Formula & Functional & Remark & Result \\
\hline
interface of zinc oxide with MgxZn1−xO (x = 0.125) grown on In0.125Ga0.875N(0001) & HSE06 + spin-orbit coupling & - & barrier height for electrons going from ZnO to Mg0.125Zn0.875O 0.168 eV; theoretical bandgap of ZnO 2.471 eV; theoretical bandgap of Mg0.125Zn0.875O 2.742 eV \\
interface of KTaxNb1−xO3 (x = 0.5) with calcium stannate grown on KTa0.5Nb0.5O3(001) & a dielectric-dependent hybrid + spin-orbit coupling & this method failed a lab check: barrier for electrons & barrier height for electrons going from KTa0.5Nb0.5O3 to CaSnO3 0.799 eV \\
interface of Al0.125Ga0.875As0.625P0.375 with gallium phosphide grown on GaP(001) & HSE06 + spin-orbit coupling & - & barrier height for electrons going from Al0.125Ga0.875As0.625P0.375 to GaP 0.069 eV; barrier height for holes going from Al0.125Ga0.875As0.625P0.375 to GaP 0.411 eV; theoretical bandgap of Al0.125Ga0.875As0.625P0.375 1.738 eV; theoretical bandgap of GaP 2.218 eV \\
interface of gallium arsenide with HgxMg1−xS (x = 0.3125) grown on GaAs(110) & HSE06 + spin-orbit coupling & this method failed a lab check: barrier for electrons & barrier height for electrons going from GaAs to Hg0.3125Mg0.6875S -0.309 eV \\
interface of AlxGa1−xAs (x = 0.375) with InxAl1−xAs (x = 0.375) grown on In0.2Ga0.8As(001) & HSE06 + spin-orbit coupling & - & barrier height for electrons going from Al0.375Ga0.625As to In0.375Al0.625As 0.0526 eV; barrier height for holes going from Al0.375Ga0.625As to In0.375Al0.625As 0.110 eV; theoretical bandgap of Al0.375Ga0.625As 1.60 eV; theoretical bandgap of In0.375Al0.625As 1.77 eV \\
In0.875Al0.125As/InAs0.1875P0.8125 on InAs0.1875P0.8125(001) & HSE06 + spin-orbit coupling & - & barrier height for electrons going from In0.875Al0.125As to InAs0.1875P0.8125 0.204 eV; barrier height for holes going from In0.875Al0.125As to InAs0.1875P0.8125 0.359 eV; theoretical bandgap of In0.875Al0.125As 0.593 eV; theoretical bandgap of InAs0.1875P0.8125 1.157 eV \\
interface of In0.1875Ga0.8125As0.5P0.5 with GaAs1−xPx (x = 0.1875) grown on GaAs(001) & HSE06 + spin-orbit coupling & - & barrier height for electrons going from In0.1875Ga0.8125As0.5P0.5 to GaAs0.8125P0.1875 0.00260 eV; barrier height for holes going from In0.1875Ga0.8125As0.5P0.5 to GaAs0.8125P0.1875 -0.137 eV; theoretical bandgap of In0.1875Ga0.8125As0.5P0.5 1.59 eV; theoretical bandgap of GaAs0.8125P0.1875 1.46 eV \\
interface of InxAl1−xSb (x = 0.1875) with In0.9375Ga0.0625As0.25Sb0.75 grown on In0.1875Al0.8125Sb(001) & HSE06 + spin-orbit coupling & a layer has next to no gap & barrier height for electrons going from In0.1875Al0.8125Sb to In0.9375Ga0.0625As0.25Sb0.75 -1.099 eV; barrier height for holes going from In0.1875Al0.8125Sb to In0.9375Ga0.0625As0.25Sb0.75 -0.364 eV; theoretical bandgap of In0.1875Al0.8125Sb 1.482 eV; theoretical bandgap of In0.9375Ga0.0625As0.25Sb0.75 0.019 eV \\
interface of β-(AlxGa1−x)2O3 (x = 0.375) with β-AlGaO3 grown on β-Ga2O3(010) & a dielectric-dependent hybrid + spin-orbit coupling & - & barrier height for electrons going from β-Al0.75Ga1.25O3 to β-AlGaO3 0.318 eV; theoretical bandgap of β-Al0.75Ga1.25O3 5.78 eV; theoretical bandgap of β-AlGaO3 6.12 eV \\
interface of GaAs1−xPx (x = 0.3125) with InxGa1−xAs (x = 0.3125) grown on GaAs(001) & HSE06 + spin-orbit coupling & - & barrier height for electrons going from GaAs0.6875P0.3125 to In0.3125Ga0.6875As -0.455 eV; barrier height for holes going from GaAs0.6875P0.3125 to In0.3125Ga0.6875As -0.217 eV; theoretical bandgap of GaAs0.6875P0.3125 1.550 eV; theoretical bandgap of In0.3125Ga0.6875As 0.878 eV \\
interface of Si0.28125Ge0.59375Sn0.125 with germanium grown on Ge(001) & HSE06 + spin-orbit coupling & - & barrier height for electrons going from Si0.28125Ge0.59375Sn0.125 to Ge -0.019 eV; barrier height for holes going from Si0.28125Ge0.59375Sn0.125 to Ge -0.028 eV; theoretical bandgap of Si0.28125Ge0.59375Sn0.125 0.763 eV; theoretical bandgap of Ge 0.716 eV \\
In0.9375Ga0.0625As/GaAs0.1875Sb0.8125 on AlAs0.375Sb0.625(001) & HSE06 + spin-orbit coupling & - & barrier height for electrons going from In0.9375Ga0.0625As to GaAs0.1875Sb0.8125 0.752 eV; barrier height for holes going from In0.9375Ga0.0625As to GaAs0.1875Sb0.8125 -0.507 eV; theoretical bandgap of In0.9375Ga0.0625As 0.334 eV; theoretical bandgap of GaAs0.1875Sb0.8125 0.578 eV \\
interface of Ba0.5Sr0.5Hf0.5Sn0.5O3 with BaxSr1−xZrO3 (x = 0.5) grown on Ba0.5Sr0.5Hf0.5Sn0.5O3(001) & a dielectric-dependent hybrid + spin-orbit coupling & this method failed a lab check: barrier for electrons & barrier height for electrons going from Ba0.5Sr0.5Hf0.5Sn0.5O3 to Ba0.5Sr0.5ZrO3 -0.992 eV \\
Zn0.0625Mg0.9375Se/CdS0.5625Se0.4375 on InP(001) & HSE06 + spin-orbit coupling & - & barrier height for electrons going from Zn0.0625Mg0.9375Se to CdS0.5625Se0.4375 -1.183 eV; barrier height for holes going from Zn0.0625Mg0.9375Se to CdS0.5625Se0.4375 -0.519 eV; theoretical bandgap of Zn0.0625Mg0.9375Se 3.398 eV; theoretical bandgap of CdS0.5625Se0.4375 1.697 eV \\
interface of ZnSe1−xTex (x = 0.4375) with Zn0.0625Cd0.9375S0.8125Se0.1875 grown on InP(001) & HSE06 + spin-orbit coupling & - & barrier height for electrons going from ZnSe0.5625Te0.4375 to Zn0.0625Cd0.9375S0.8125Se0.1875 -0.845 eV; barrier height for holes going from ZnSe0.5625Te0.4375 to Zn0.0625Cd0.9375S0.8125Se0.1875 0.926 eV; theoretical bandgap of ZnSe0.5625Te0.4375 1.885 eV; theoretical bandgap of Zn0.0625Cd0.9375S0.8125Se0.1875 1.966 eV \\
Al0.625Ga0.375As/AlAs0.9375P0.0625 on GaAs(110) & HSE06 + spin-orbit coupling & - & barrier height for electrons going from Al0.625Ga0.375As to AlAs0.9375P0.0625 -0.225 eV; barrier height for holes going from Al0.625Ga0.375As to AlAs0.9375P0.0625 0.259 eV; theoretical bandgap of Al0.625Ga0.375As 1.952 eV; theoretical bandgap of AlAs0.9375P0.0625 1.986 eV \\